compound; symmetry; functional; result
Ca3 O7 Ru2; No. 139; DFT (PBEsol); "conventional cell volume 289.9 Å³; number of formula units Z 2; volume per atom 12.08 Å³"
Ca2 Rh1; No. 140; DFT (r2SCAN); cell volume V (Z = 4) 308.0 Å³
Au1 Si2 Y2; No. 127; DFT (PBEsol); volume of the unit cell (Z = 2) 196.7 Å³
Ga1 Ge1 Nb1; No. 63; DFT (r2SCAN); unit cell volume (Z = 4) 195.5 Å³
D024 ZrPd3; P63/mmc; hybrid DFT (HSE06); "cell volume V (16 atoms) 254.6 Å³; volume per atom 15.91 Å³"
ordered AlAs0.4Sb0.6; No. 119; DFT-LDA; cell volume (20 atoms) 516.9 Å³
Br5 Cl1 Ti2; No. 38; r²SCAN+D3(BJ); "volume of the conventional unit cell 440.6 Å³; number of formula units Z 2"
As2 Ca3 Ni6 Sb4; No. 71; DFT (r2SCAN); "unit cell volume 565.2 Å³; number of atoms in the cell 30"
WCu3; Pm-3m; DFT (PBEsol); "volume of the unit cell 50.75 Å³; number of atoms in the cell 4"
Hf1 S1; No. 186; DFT (r2SCAN); "unit cell volume (4 atoms) 83.18 Å³; volume per atom 20.80 Å³"
Bi2 S1 Te2; No. 12; r²SCAN+rVV10; conventional cell volume (Z = 4) 642.4 Å³
Cr1 Ni2 O5; No. 141; r²SCAN+U; volume of the unit cell (Z = 4) 370.9 Å³